Simulation summary

compound  space group  theory  remark  result
MgFeTiO4  P4122  r2SCAN+U  -  volume of the unit cell 306.0 Å³; number of formula units Z 4; volume per atom 10.93 Å³
KIrB  P63/mmc  r²SCAN  -  volume of the unit cell 114.5 Å³; number of atoms in the cell 6
alpha-tantalum hemicarbide  P-3m1  GGA-PBE  -  volume of the unit cell 41.93 Å³; number of atoms in the cell 3; volume per atom 13.98 Å³
YIn3S6  P21/m  r²SCAN  -  volume of the unit cell 435.0 Å³; number of formula units Z 2
sulvanite Cu3VS4  P-43m  RPBE  -  volume of the unit cell (Z = 1) 168.8 Å³; volume per atom 21.10 Å³
ScTiCoZn  P4mm  GGA-PBEsol  -  volume of the unit cell 60.30 Å³; number of atoms in the cell 4
Na2TlInBr4  Imma  GGA-PBEsol  -  volume of the unit cell 975.3 Å³; number of atoms in the cell 32; volume per atom 30.48 Å³
Ti4Ta9V5Ge6C12  P3m1  r²SCAN  -  volume of the unit cell (36 atoms) 443.2 Å³
Zn5CdTe5Se  Cm  GGA-PBEsol  -  volume of the unit cell (24 atoms) 670.5 Å³
SrAg4Bi  F-43m  r²SCAN  -  volume of the unit cell (24 atoms) 538.3 Å³; volume per atom 22.43 Å³
Ba2CoZnO2S2  P3m1  CHGNet 0.3.0 (machine-learned potential)  -  volume of the unit cell 174.7 Å³; number of formula units Z 1
HgAuAlO4  R3m  GGA-PBEsol  -  volume of the unit cell (hexagonal axes) 263.8 Å³; number of formula units Z 3
YAgSeS  R-3m  r²SCAN  -  volume of the unit cell (hexagonal axes) 560.2 Å³; number of formula units Z 6; volume per atom 23.34 Å³
BeNb4Te2Cl2  I4/mmm  r2SCAN+rVV10  -  volume of the unit cell (36 atoms) 830.9 Å³; volume per atom 23.08 Å³
SrAl5  P6/mmm  r2SCAN+rVV10  -  volume of the unit cell 123.2 Å³; number of formula units Z 1
La2Ge2S  R-3m  r²SCAN  -  volume of the unit cell (hexagonal axes) 372.5 Å³; number of atoms in the cell 15
Ca3MgTe4O16  C2  GGA-PBEsol  -  volume of the unit cell (Z = 2) 607.8 Å³
WMoS2Se2  Cm  GFN1-xTB (tight binding)  doubtful: it relaxed to a cell whose proportions differ from the given one's by over 8%  volume of the unit cell (12 atoms) 214.3 Å³
HfCoIr2Si4  Pm  GGA-PBE  -  volume of the unit cell 117.2 Å³; number of atoms in the cell 8; volume per atom 14.65 Å³
Sc3PtO  Pm-3m  vdW-DF3-opt2  -  volume of the unit cell 79.24 Å³; number of formula units Z 1
La3FeSn  P4mm  N12  -  volume of the unit cell (Z = 1) 138.2 Å³
chalcopyrite magnesium silicon phosphide  -  AM05  -  volume of the unit cell 332.6 Å³; number of atoms in the cell 16; volume per atom 20.79 Å³
Mn3Sn  Fm-3m  BEEF-vdW  not the ground state  volume of the unit cell 232.9 Å³; number of formula units Z 4
Li9In2N5  P-1  r2SCANh  -  volume of the unit cell (32 atoms) 324.2 Å³